Simulation summary

WBe22 (Fd-3m) by r2SCAN => plasma frequency ω$_p$ 3.82 eV, root-mean-square Fermi velocity 5.61 ×10⁵ m/s, ρλ 19.8 ×10⁻¹⁶ Ω m²
Ca2Zn2Al (Immm) by r2SCAN => plasma frequency ω$_p$ 4.55 eV, root-mean-square Fermi velocity 6.70 ×10⁵ m/s, ρλ 16.8 ×10⁻¹⁶ Ω m², min. plasma freq. 3.72 eV, max. plasma freq. 5.07 eV, resistivity × MFP along the best axis 14.1 ×10⁻¹⁶ Ω m²
magnesium copper silicide (Mg$_6$CuSi) (Amm2) by r2SCAN => plasma frequency ω$_p$ 5.44 eV, root-mean-square Fermi velocity 7.94 ×10⁵ m/s, ρλ 13.9 ×10⁻¹⁶ Ω m², min. plasma freq. 5.21 eV, max. plasma freq. 5.86 eV, resistivity × MFP along the best axis 12.9 ×10⁻¹⁶ Ω m²
Y4ZnIn (P4/mmm) by r2SCAN => plasma frequency ω$_p$ 2.64 eV, root-mean-square Fermi velocity 3.58 ×10⁵ m/s, ρλ 27.0 ×10⁻¹⁶ Ω m², min. plasma freq. 1.09 eV, max. plasma freq. 3.14 eV, resistivity × MFP along the best axis 19.2 ×10⁻¹⁶ Ω m²
intermetallic Ba$_2$RhPt (Amm2) by r2SCAN => plasma frequency ω$_p$ 3.14 eV, root-mean-square Fermi velocity 4.86 ×10⁵ m/s, ρλ 24.7 ×10⁻¹⁶ Ω m², min. plasma freq. 1.93 eV, max. plasma freq. 4.56 eV, resistivity × MFP along the best axis 11.4 ×10⁻¹⁶ Ω m²
Cu2AuGe (Pnma) by r2SCAN => plasma frequency ω$_p$ 5.41 eV, root-mean-square Fermi velocity 7.72 ×10⁵ m/s, ρλ 13.7 ×10⁻¹⁶ Ω m², min. plasma freq. 4.51 eV, max. plasma freq. 6.46 eV, resistivity × MFP along the best axis 10.3 ×10⁻¹⁶ Ω m²
cobalt ruthenium selenide (CoRuSe$_2$) (P$\bar{4}$m2) by r2SCAN+rVV10 => plasma frequency ω$_p$ 3.36 eV, root-mean-square Fermi velocity 4.78 ×10⁵ m/s, ρλ 21.2 ×10⁻¹⁶ Ω m², min. plasma freq. 1.23 eV, max. plasma freq. 4.02 eV, resistivity × MFP along the best axis 14.8 ×10⁻¹⁶ Ω m²
intermetallic Zr$_2$Pd$_2$Ga$_3$ (C2/m) by r2SCAN => plasma frequency ω$_p$ 3.60 eV, root-mean-square Fermi velocity 4.80 ×10⁵ m/s, ρλ 19.1 ×10⁻¹⁶ Ω m², min. plasma freq. 2.92 eV, max. plasma freq. 4.16 eV, resistivity × MFP along the best axis 14.5 ×10⁻¹⁶ Ω m²
Sc$_2$GeS (R$\bar{3}$m) by r2SCAN => plasma frequency ω$_p$ 2.92 eV, root-mean-square Fermi velocity 5.69 ×10⁵ m/s, ρλ 33.9 ×10⁻¹⁶ Ω m², min. plasma freq. 2.55 eV, max. plasma freq. 3.09 eV, resistivity × MFP along the best axis 30.5 ×10⁻¹⁶ Ω m²
intermetallic Ti$_5$TaSn$_2$ (P$\bar{4}$m2) by r2SCAN => plasma frequency ω$_p$ 2.78 eV, root-mean-square Fermi velocity 2.27 ×10⁵ m/s, ρλ 16.6 ×10⁻¹⁶ Ω m², min. plasma freq. 2.71 eV, max. plasma freq. 2.92 eV, resistivity × MFP along the best axis 15.3 ×10⁻¹⁶ Ω m²
MnCu4Au5 (P4/mmm) by r2SCAN => plasma frequency ω$_p$ 7.43 eV, root-mean-square Fermi velocity 10.2 ×10⁵ m/s, ρλ 9.54 ×10⁻¹⁶ Ω m², min. plasma freq. 7.24 eV, max. plasma freq. 7.81 eV, resistivity × MFP along the best axis 9.20 ×10⁻¹⁶ Ω m²
intermetallic CrAu$_{14}$In (Amm2) by r2SCAN => plasma frequency ω$_p$ 5.49 eV, root-mean-square Fermi velocity 8.48 ×10⁵ m/s, ρλ 15.1 ×10⁻¹⁶ Ω m², min. plasma freq. 4.99 eV, max. plasma freq. 5.92 eV, resistivity × MFP along the best axis 13.3 ×10⁻¹⁶ Ω m²
CeAsSe (Pnma) by r2SCAN => plasma frequency ω$_p$ 0.98 eV, root-mean-square Fermi velocity 1.64 ×10⁵ m/s, ρλ 175 ×10⁻¹⁶ Ω m², min. plasma freq. 0.12 eV, max. plasma freq. 1.57 eV, resistivity × MFP along the best axis 94.8 ×10⁻¹⁶ Ω m²
hafnium palladium nitride (Hf$_3$PdN) (Cmcm) by r2SCAN => plasma frequency ω$_p$ 3.31 eV, root-mean-square Fermi velocity 3.98 ×10⁵ m/s, ρλ 18.6 ×10⁻¹⁶ Ω m², min. plasma freq. 2.83 eV, max. plasma freq. 3.76 eV, resistivity × MFP along the best axis 15.4 ×10⁻¹⁶ Ω m²
cobalt platinum antimonide (CoPtSb$_6$) (C2/m) by r2SCAN+rVV10 => plasma frequency ω$_p$ 2.52 eV, root-mean-square Fermi velocity 3.81 ×10⁵ m/s, ρλ 33.0 ×10⁻¹⁶ Ω m², min. plasma freq. 2.45 eV, max. plasma freq. 2.62 eV, resistivity × MFP along the best axis 31.0 ×10⁻¹⁶ Ω m²
molybdenum chromium boride (MoCrB$_2$) (I4$_1$md) by r2SCAN => plasma frequency ω$_p$ 2.63 eV, root-mean-square Fermi velocity 2.28 ×10⁵ m/s, ρλ 17.5 ×10⁻¹⁶ Ω m², min. plasma freq. 2.59 eV, max. plasma freq. 2.71 eV, resistivity × MFP along the best axis 17.1 ×10⁻¹⁶ Ω m²
intermetallic PdCu$_4$Au (F$\bar{4}$3m) by r2SCAN => plasma frequency ω$_p$ 6.61 eV, root-mean-square Fermi velocity 6.43 ×10⁵ m/s, ρλ 8.66 ×10⁻¹⁶ Ω m²
intermetallic La$_3$Pd$_6$Ag$_2$ (Im$\bar{3}$m) by r2SCAN => plasma frequency ω$_p$ 1.66 eV, root-mean-square Fermi velocity 3.51 ×10⁵ m/s, ρλ 68.7 ×10⁻¹⁶ Ω m²
intermetallic Sc$_2$Ag$_2$Al (Cmmm) by r2SCAN => plasma frequency ω$_p$ 3.83 eV, root-mean-square Fermi velocity 3.99 ×10⁵ m/s, ρλ 15.1 ×10⁻¹⁶ Ω m², min. plasma freq. 3.02 eV, max. plasma freq. 4.63 eV, resistivity × MFP along the best axis 11.7 ×10⁻¹⁶ Ω m²
ScZr3C2 (P-3m1) by r2SCAN => plasma frequency ω$_p$ 2.32 eV, root-mean-square Fermi velocity 2.70 ×10⁵ m/s, ρλ 25.6 ×10⁻¹⁶ Ω m², min. plasma freq. 2.23 eV, max. plasma freq. 2.51 eV, resistivity × MFP along the best axis 22.9 ×10⁻¹⁶ Ω m²
calcium nickel aluminum silicide (Ca$_2$Ni$_6$AlSi) (R$\bar{3}$) by r2SCAN => plasma frequency ω$_p$ 3.01 eV, root-mean-square Fermi velocity 2.77 ×10⁵ m/s, ρλ 16.7 ×10⁻¹⁶ Ω m², min. plasma freq. 1.68 eV, max. plasma freq. 3.50 eV, resistivity × MFP along the best axis 12.6 ×10⁻¹⁶ Ω m²
tantalum chromium boride (TaCrB) (Pnma) by r2SCAN => plasma frequency ω$_p$ 3.32 eV, root-mean-square Fermi velocity 3.62 ×10⁵ m/s, ρλ 17.2 ×10⁻¹⁶ Ω m², min. plasma freq. 2.85 eV, max. plasma freq. 3.58 eV, resistivity × MFP along the best axis 14.8 ×10⁻¹⁶ Ω m²
intermetallic Rh$_6$PtGa (C2/m) by r2SCAN => plasma frequency ω$_p$ 3.61 eV, root-mean-square Fermi velocity 2.47 ×10⁵ m/s, ρλ 10.6 ×10⁻¹⁶ Ω m², min. plasma freq. 3.19 eV, max. plasma freq. 3.80 eV, resistivity × MFP along the best axis 9.53 ×10⁻¹⁶ Ω m²
intermetallic Ba$_3$Au$_4$In$_4$ (I$\bar{4}$3m) by r2SCAN => plasma frequency ω$_p$ 2.91 eV, root-mean-square Fermi velocity 3.05 ×10⁵ m/s, ρλ 20.7 ×10⁻¹⁶ Ω m²